When TaNi3AlGa [P4mm] is calculated with r2SCAN meta-GGA, the cell volume V (6 atoms) is 75.24 Å³ and the volume per atom is 12.54 Å³.

When MnPt2Se6 [P-31m, No. 162] is calculated with r2SCAN meta-GGA, the volume of the unit cell is 209.5 Å³ and the number of formula units Z is 1.

We ran r2SCAN meta-GGA on TiNbNi2Cu2 [P-3m1, No. 164] and found that its unit-cell volume is 77.36 Å³ and its number of atoms in the cell is 6.

We ran r2SCAN meta-GGA on Ti2CoB2 [Cmmm, No. 65] and found that its unit cell volume (10 atoms) is 104.7 Å³.

We ran DFT (PBEsol) on K2PtBr4 [P4/mmm, No. 123] and found that its volume of the conventional unit cell (Z = 1) is 231.3 Å³.

We ran HISS on TaSn [I4/mmm, No. 139] and found that its unit cell volume (Z = 4) is 176.7 Å³ and its volume per atom is 22.09 Å³.

When Ga2SiS2 [P-3m1, No. 164] is calculated with r2SCAN+D4, the unit cell volume is 429.2 Å³ and the number of formula units Z is 4.

We ran r2SCAN+rVV10 on C4H6N6O6 [P-1, No. 2] and found that its unit cell volume is 402.2 Å³ and its number of formula units Z is 2.

We ran r2SCAN meta-GGA on PbBe3O4 [P-62c, No. 190] and found that its cell volume V (Z = 2) is 165.9 Å³ and its volume per atom is 10.37 Å³.

When FeInHf2O6 [Pca21, No. 29] is calculated with r2SCAN+U, the cell volume is 1015 Å³, the number of atoms in the cell is 80 and the volume per atom is 12.69 Å³.

When CuAu-ordered In0.5Ga0.5P [P-4m2, No. 115] is calculated with DFT (PBEsol), the cell volume V is 90.51 Å³, the number of atoms in the cell is 4 and the volume per atom is 22.63 Å³.

We ran r2SCAN meta-GGA on Rb3Cu4O8 [P-1, No. 2] and found that its volume of the unit cell (15 atoms) is 250.5 Å³.